Crystal, Space group, Functional, Result
BeZnSe2, Pmn21, PET-MAD-S 1.6 (machine-learned potential), cell volume (8 atoms) 158.3 Å³
TaLaMg₂Se₆, R3̄, GAM, volume of the conventional unit cell (hexagonal axes) 817.3 Å³; number of formula units Z 3; volume per atom 27.24 Å³
InNbO₄ (indium orthoniobate), P2/c, OFR2, unit cell volume 144.7 Å³; number of atoms in the cell 12; volume per atom 12.06 Å³
SiTe, Cmc21, MACE-MPA-0+D3(BJ) (machine-learned potential), volume of the conventional unit cell (Z = 4) 221.6 Å³
ZrLa₂S₅, Pnma, HSE06+D3, unit-cell volume 666.2 Å³; number of atoms in the cell 32; volume per atom 20.82 Å³
In₂Ga₂O₁₁As₂, P321, r²SCAN+rVV10, conventional cell volume 208.1 Å³; number of atoms in the cell 17
PbCs₂Si, I4̄2d, DFT (r2SCAN), unit cell volume 2768 Å³; number of atoms in the cell 64
LiInSe₂ (LISe), R3̄m, r²SCAN+rVV10, "volume of the unit cell (hexagonal axes, Z = 3) 255.8 Å³"
PuUN₂, R3̄m, DFT (r2SCAN), unit cell volume (hexagonal axes) 179.3 Å³; number of atoms in the cell 12; volume per atom 14.94 Å³
SnPbS₂, Pmc2₁, r²SCAN+rVV10, unit cell volume (Z = 2) 201.7 Å³
Ga₂ZnLi₄, R3m, DFT (r2SCAN), "unit cell volume (hexagonal axes, Z = 3) 306.4 Å³"
Ni7Zn, Fm-3m, DFT-PBEsol, cell volume V (32 atoms) 339.5 Å³; volume per atom 10.61 Å³
cubic antiperovskite Sr₃SiO, -, SCAN, volume of the unit cell 127.4 Å³; number of formula units Z 1
MnAu₄Te₄, I4̄2m, hybrid DFT (HSE06), volume of the conventional unit cell 499.4 Å³; number of formula units Z 2; volume per atom 27.74 Å³
TlLiS, P4/nmm, r²SCAN+rVV10, volume of the conventional unit cell 128.5 Å³; number of formula units Z 2
LiTaO₃ (lithium metatantalate), R3̄c, PET-OMat-S+D3(BJ) (machine-learned potential), volume of the conventional unit cell (hexagonal axes) 319.8 Å³; number of atoms in the cell 30; volume per atom 10.66 Å³
filled skutterudite Co₄LaP₁₂, -, DFT (r2SCAN), cell volume (34 atoms) 475.0 Å³; volume per atom 13.97 Å³
ordered Al₀.₂₅In₀.₇₅N, Pm3̄m, hybrid DFT (HSE06), cell volume V 92.95 Å³; number of atoms in the cell 8; volume per atom 11.62 Å³
Ti₅C₄O, R3̄m, HISS, unit cell volume (hexagonal axes) 295.5 Å³; number of atoms in the cell 30
In (indium metal), I4₁/amd, DFT-PBE, conventional cell volume (4 atoms) 116.0 Å³
AlZnNi₄Hf₂, P3̄m1, DFT-PBEsol, unit cell volume 111.5 Å³; number of atoms in the cell 8
Rh₂CuKO₄, P3̄m1, r²SCAN+U, unit cell volume (8 atoms) 97.60 Å³
InSc₃N₄, Pmmm, DFT (r2SCAN), cell volume 93.61 Å³; number of formula units Z 1; volume per atom 11.70 Å³
Al₂GaP₃, C222₁, DFT-PBEsol, cell volume (24 atoms) 488.5 Å³; volume per atom 20.36 Å³